DFT results

Q: What does optB88-vdW give for the Sr-Mg-Cd-Zn compound SrMgCd2Zn2 (P-3m1)?
A: The volume is 23.5 Å³ per atom.

Task: estimate the r²SCAN result for Tl2GeTa2O4(BO4)(AsO4) (P212121).
Answer: volume 13.8 Å³ per atom

Task: estimate the vdW-DF3-opt2 result for MgGeO2 (I4mm).
Answer: volume 15.0 Å³ per atom

Q: What does LDA give for the strontium tungsten fluoride SrWF6 (P312)?
A: The volume is 15.8 Å³ per atom.

Task: estimate the PET-MAD-S 1.6+D3(BJ) (machine-learned potential) result for ordered Cd0.5Hg0.5Se (Cm) ((001)-plane biaxial strain: -0.75%).
Answer: volume 28.7 Å³ per atom

Task: estimate the r²SCAN result for ordered Mg0.75Zn0.25Ga3 (P4/mmm).
Answer: volume 17.6 Å³ per atom

Task: estimate the r²SCAN result for LaPtGe (Imm2).
Answer: volume 21.8 Å³ per atom

Q: What does r2SCAN+rVV10 give for C16H11NOS (Cc)?
A: The volume is 10.0 Å³ per atom.

Q: What does r2SCAN+D3(BJ) give for ordered NbSe1.5Te0.5 (P-6m2)?
A: The volume is 23.4 Å³ per atom.

Q: What does HSE06 give for Th3P4-type Ti3N4 (I-43d)?
A: The volume is 9.0 Å³ per atom.

Q: What does r²SCAN give for Ba3AgZn2 (P4/mmm)?
A: The volume is 34.1 Å³ per atom.

Task: estimate the PBEsol result for TiPdCoGa (F-43m).
Answer: volume 13.4 Å³ per atom

Task: estimate the r2SCAN+SOC result for Cs2RbMg3H9 (R-3m) (-3% uniaxial strain along [11-20]).
Answer: volume 15.8 Å³ per atom

Task: estimate the r²SCAN result for the Li-Ni-Al compound LiNi2Al (Fm-3m).
Answer: volume 11.1 Å³ per atom

Task: estimate the LDA result for Cr2AuSe4 (Fd-3m).
Answer: volume 19.9 Å³ per atom

Task: estimate the r2SCAN+rVV10 result for the thallium yttrium telluride Tl9YTe6 (I4/m).
Answer: volume 32.4 Å³ per atom